Calculated properties

* Sr₂Ag₂AsPO₈ (Amm2, orthorhombic), +1% uniaxial strain along [010]: vdW-DF-cx computed smallest direct gap 2.405 eV
* Rb₃CeP₂Se₈ (P2₁/c, monoclinic): r2SCAN+rVV10 energy of formation -1.1 eV/atom
* (041)-oriented ordered In₀.₉₃₇₅Ga₀.₀₆₂₅Sb surface (Cm, monoclinic): r2SCAN+rVV10 surface energy 0.5 J/m2
* Ag₃BeF₅ (I4/mcm, tetragonal): r2SCAN shifted to the HSE06 gap computed onset above band gap 1.01 eV, onset of direct absorption at 10 per μm 5.49 eV, direct absorption at 589 nm 0.00 per μm, efficiency of an ideal solar cell 0.5 μm thick by direct absorption 3.0 %
* Sc4Rh5In (P4/mmm), (110) surface, 4.5 Å film: HSE12 computed band gap 0.0 eV
* a-Y–O (40 at.% Y and 60 at.% O), Oᵢ, mean over sites: HSE06 (remark: this method failed its lab check; a learned potential made the glass; the carrier often lies away from the defect) transition level above valence band (+1/0) 0.98 eV, transition level below conduction band (+1/0) 4.21 eV
* C7H8O2S2 (P21/c): r2SCAN+rVV10 electrons per atom (filled shells, S 3p) 2.9, band centre from the valence band top (filled shells, S 3p) -3.88 eV
* ScPtLi₂ (P4/mmm, tetragonal), at 10 GPa: r²SCAN volume 15 Å³/atom
* ScIrSn (P6₃/mmc, hexagonal): r²SCAN reflectance (450 nm) 48 %, reflectance (550 nm) 49 %, reflectance (633 nm) 48 %, reflectance (650 nm) 48 %
* LaFe2In (Pmma): r²SCAN electrons per atom (filled shells, La 5d) 2.3, band centre from the Fermi level (filled shells, La 5d) -2.06 eV, electrons per atom (filled shells, La 4f) 0.2, band centre from the Fermi level (filled shells, La 4f) -1.30 eV, electrons per atom (filled shells, Fe 3d) 6.7, band centre from the Fermi level (filled shells, Fe 3d) -2.36 eV
* ordered MgTe₀.₇₅Se₀.₂₅ (P4̄m2, tetragonal), at 300 K: r2SCAN+rVV10 lattice thermal conductivity within one 100 nm grain (a) 5.4 W/(m K), lattice thermal conductivity within one 100 nm grain (b) 5.4 W/(m K), lattice thermal conductivity within one 100 nm grain (c) 3.5 W/(m K)
* MgMnSi₂O₆ (C2/c, monoclinic): r2SCAN+U energy above hull 33 meV/atom, density 3.36 g/cm³; vs observed: MgMnSi2O6 (kanoite, P21/c): density = 3.66 g/cm³